Within the bands' velocities (r²SCAN, with PBEsol's spin-orbit correction), Ti₂NbBi [P4/mmm] is found to have a Drude plasma energy at the r2SCAN level, with any correction for the spin-orbit interaction of 3.76 eV. Within the bands' velocities (r²SCAN, with PBEsol's spin-orbit correction), Hf₄ZrAl₃C₇ [P3m1] (spin-orbit: if heavy) is found to have a Drude plasma energy at the r2SCAN level, with any correction for the spin-orbit interaction of 2.94 eV.